Calculated properties

HSE06+D3 predicts that GeTe2S8O18F6 (P-1, triclinic) has a cell volume V (35 atoms) of 574.4 Å³.